When a 2D sheet of SbGaTe3 (P21/m, No. 11) (thickness 1 layer) is calculated with r2SCAN+D3(BJ), the cleaving energy is 0.27 J/m2. When BaHgPdF6 (C2, No. 5) is calculated with r2SCAN, the dNN(Pd–F) is 1.94 Å, the dNN(Hg–F) is 2.08 Å and the dNN(Ba–F) is 2.65 Å. We ran HSE06 with spin–orbit coupling on holes in YIn(PO4)2 (I-4m2) and found that its thermopower at 300 K for a doping level of 1e+18 cm⁻³ is 675 uV/K, its thermopower at 300 K for a doping level of 1e+19 cm⁻³ is 478 uV/K, its thermopower at 300 K for a doping level of 1e+20 cm⁻³ is 284 uV/K and its thermopower at 300 K for a doping level of 1e+21 cm⁻³ is 127 uV/K. When RhTi2Te4 (C2/m, No. 12) is calculated with r2SCAN, the D(EF) is 0.47 per eV per atom. When Mg3Co2Ga7 (C2/c) is calculated with r2SCAN, the (ρλ)_max (worst transport axis) is 39.2 ×10⁻¹⁶ Ω m². We ran r2SCAN on Sr3Ga2TaO9 (P-3m1) and found that its shear modulus is 90.4 GPa, its modulus of elasticity in tension is 231 GPa, its Poisson's ratio is 0.28, its density ρ is 6.61 g/cc, its bulk modulus B is 173 GPa and its universal anisotropy index A^U is 0.00. When Mn4Al11 (P-1) is calculated with PBEsol+DMFT at 600 K with a fixed double counting, paramagnetic, the computed paramagnetic-phase band gap from dynamical mean-field theory is 0.0 eV, the DMFT quasiparticle mass enhancement m*/mb is 2.97, the DMFT Sommerfeld coefficient per mole of formula units is 77.3 mJ/(mol K²), the DMFT instantaneous local magnetic moment is 2.374 μB and the long-time local moment from DMFT is 1.49 μB. When TiAl on GaP(001) is calculated with r2SCAN with HSE06 band edges (remark: this method failed a lab check: a barrier's change between two contacts on one III–V crystal; this method failed a lab check: a barrier's change between two nitrides or other such compounds on Si or Ge), the electron Schottky barrier is 0.98 eV and the hole Schottky barrier is 1.25 eV. When Fm-3m RbCl(100) on P3121 GeO2(10-11) is calculated with r2SCAN+rVV10 with HSE06 band edges, the valence-band offset (film minus the substrate) is 1.53 eV and the conduction-band offset (film minus the substrate) is 2.39 eV. When RaSrCuO3 (C2/m, No. 12) is calculated with r2SCAN+U, the hull distance is 15 meV atom⁻¹, the density ρ is 7.18 g/cc and the E_form (SOC) is -2.214 eV per atom. When K2YHfS4 (P2/m, No. 10) is calculated with r2SCAN, the real part of the dielectric function at 633 nm is 4.0 and the ε″(633 nm) is 0.22. When YMg6Ag4 (P-6m2, No. 187) is calculated with r2SCAN, the reflectivity for light of wavelength 450 nm is 66 %, the reflectivity for light of wavelength 550 nm is 64 %, the reflectivity for light of wavelength 633 nm is 65 % and the reflectivity for light of wavelength 650 nm is 67 %. When strontium copper tetrasilicate (P4/ncc, No. 130) (evaluated at temperature T = 300 K) is calculated with r2SCAN, the cutoff frequency for 90% of the phonon heat transport in 100 nm grains is 536 1/cm. When tetragonal ZrO2(001) on fcc Ni(100) is calculated with r2SCAN+rVV10 (remark: this method missed its lab check), the film-normal component of the film material's bulk static dielectric tensor is 18.1 and the bulk ε∞,zz of the film material (z along the film normal) is 4.73. When YZr2Zn6 (P6/mmm) is calculated with r2SCAN, the average atomic basin volume of yttrium from Bader analysis is 15.4 Å3, the average atomic basin volume of zirconium from Bader analysis is 16.4 Å3 and the average atomic basin volume of zinc from Bader analysis is 18.7 Å3. We ran r2SCAN on a (10-11)-oriented palmierite-type tristrontium phosphate surface (a half layer of Sr termination above Sr and O) and found that its perpendicular relaxation of the outermost strontium atoms away from the slab's central plane is -0.49 Å. We ran r2SCAN on U2RhC2 (I4/mmm) and found that its proportion of the positive part of the thermal expansion coefficient α at 300 K cancelled by phonons with Grüneisen parameter γ < 0, from the r2SCAN functional is 0.00 %, its αV/3 at 300 K (r2SCAN, full QHA) is 7.0 ppm/K and its Eα² at 300 K (Young's modulus E, mean linear CTE α from r2SCAN) is 6.94 J/(m³ K²). When BaFeAl3 (Pm-3m, No. 221) is calculated with r2SCAN, the imaginary part of the interband dielectric function at 0.5 eV is 12, the imaginary part of the interband dielectric function at 0.75 eV is 5.4, the imaginary part of the interband dielectric function at 1 eV is 13, the imaginary part of the interband dielectric function at 1.25 eV is 14, the imaginary part of the interband dielectric function at 1.5 eV is 10 and the imaginary part of the interband dielectric function at 2 eV is 18. We ran r2SCAN with HSE06 band edges on a Ti interstitial (Ti_i) in In2Ti2O7 (C2/m, No. 12) and found that its photoluminescence linewidth at 300 K for recombination of a valence-band hole with the defect in charge state +3 is 0.69 eV. When a missing Ba atom (v_Ba) in BaCuSi2P3 (P21/m, No. 11) (defect formation energy minimized over growth conditions) is calculated with r2SCAN with HSE06 band edges (remark: further charges may be stable), the E_form (EF at midgap) is 2.00 eV. When a chemically disordered alloy of NbxV1−xAl3 (x = 0.5) (I4/mmm, No. 139) is calculated with r2SCAN, the mean atomic volume is 15.1 Å³ per atom. We ran r2SCAN on ZnS(001) contacted by In and found that its interfacial energy γ is -0.01 J/m2. We ran PBEsol on a (110)-oriented Co2Ni3Al2 surface (C2/m, No. 12) (film 9.8 angstroms in thickness) and found that its D(E) averaged from about 0.2 eV below to about 0.2 eV above EF is 0.989 states/eV per atom, its spin polarization ratio near the Fermi energy is -43.61 % and its largest local spin magnetic moment μ_spin is 1.375 μB. We ran r2SCAN on Y4Zr3O12 (P1) and found that its elastic stiffness C45 is -1.3 GPa, its elastic stiffness C46 is 0.9 GPa and its elastic stiffness C56 is 3.8 GPa.